{"formula": "Ti3ON", "sg": "R3c, #161", "xc": "r²SCAN", "relative spread of the superconducting gap over the Fermi surface (r2SCAN, with any SOC correction) [%]": 15, "defect-free London length λ_L calculated with r2SCAN, including the spin-orbit correction if any [nm]": 82, "coherence length ξ of the defect-free superconductor from r2SCAN, with any correction for spin-orbit interaction [nm]": 28, "r2SCAN λ⟨ω²⟩ with spin-orbit correction where applied [meV²]": 957, "Allen-Dynes logarithmic average frequency ω_ln (r2SCAN, any SOC correction included) [meV]": 31.6}
{"formula": "MgLaNi2Sb2", "sg": "P-3m1, #164", "xc": "r²SCAN", "heat of formation [eV atom⁻¹]": -0.69}
{"formula": "HfAuZn3", "sg": "Pnma", "xc": "r²SCAN", "450 nm reflectance [%]": 58, "550 nm reflectance [%]": 59, "633 nm reflectance [%]": 59, "650 nm reflectance [%]": 59}
{"formula": "TiMn2Pt", "sg": "P4/mmm", "case": "spins parallel", "xc": "r²SCAN", "max. atomic spin moment m_s [μ_B]": 3.476}
{"formula": "CaIn2O4 (calcium indate)", "sg": "Pnma, #62", "case": "valence-band holes", "xc": "r2SCAN with spin–orbit coupling", "Seebeck coefficient at 600 K and a carrier concentration of 1e+18 cm⁻³ [uV/K]": 844, "Seebeck coefficient at 600 K and a carrier concentration of 1e+19 cm⁻³ [uV/K]": 646, "Seebeck coefficient at 600 K and a carrier concentration of 1e+20 cm⁻³ [uV/K]": 447, "Seebeck coefficient at 600 K and a carrier concentration of 1e+21 cm⁻³ [uV/K]": 249}
{"formula": "LaIrSb2", "sg": "P4/nmm", "xc": "r²SCAN", "average volume per atom [Å³ per atom]": 25.1}
{"formula": "I4/mcm TlInSe2(100) on P63/mmc MnTe(10-10)", "xc": "r2SCAN+rVV10", "ideal work of separation [J/m²]": 0.21, "shortest distance across the interface [angstrom]": 2.59, "interfacial dipole [eV]": -0.20}
{"formula": "Pd12Ag3Al", "sg": "P4/mmm, #123", "xc": "r²SCAN", "DOS(E_F) [per eV per atom]": 1.02}
{"formula": "Ba2LuCmO6", "sg": "Fm-3m, #225", "xc": "r²SCAN", "local magnetic moment on Lu [μ_B]": -0.06, "local magnetic moment on Cm [μ_B]": 5.18, "local magnetic moment on O [μ_B]": -0.12}
{"formula": "Rb4Ce3US8", "sg": "R-3m", "xc": "r2SCAN+rVV10", "Bader partial charge averaged over Rb sites [e]": 0.80, "Bader partial charge averaged over Ce sites [e]": 1.87, "Bader partial charge averaged over U sites [e]": 1.96, "Bader partial charge averaged over S sites [e]": -1.35}
{"formula": "Cu2MgGeSe4(110) surface", "sg": "I-42m, #121", "case": "top layer MgGeSe2, then Se", "xc": "r²SCAN", "work function Φ [eV]": 5.25}
{"formula": "Pnma Co2Si(101) on Fm-3m K2Te(110), fit 2", "xc": "r2SCAN+rVV10", "remark": "this method failed a lab check: work of separation", "ideal work of separation [J/m²]": 1.09}
{"formula": "PuIn4", "sg": "Imma, #74", "xc": "r²SCAN", "average volume per atom [Å³ per atom]": 25.4}
{"formula": "VCrNi8", "sg": "P4/m", "xc": "MACE-MPA-0 (machine-learned potential)", "lowest zone-center optical phonon frequency (negative if imaginary) [cm^-1]": 145.9}
{"formula": "RhPd3B2", "sg": "C2/m, #12", "xc": "r²SCAN", "electric field gradient V_zz at Rh [×10²¹ V/m²]": -10.4, "(V_xx − V_yy)/V_zz at the Rh site": 0.16}
{"formula": "La2HfO5", "sg": "Cmcm", "xc": "r²SCAN", "remark": "without LO-TO splitting", "highest optical phonon frequency at Γ [cm^-1]": 668}